Calculated properties

When a random alloy of Pb₀.₂₅₇Ca₀.₇₄₃Te (Fm3̄m, no. 225) is calculated with HSE06, the calculated gap bowing is 1.42 eV.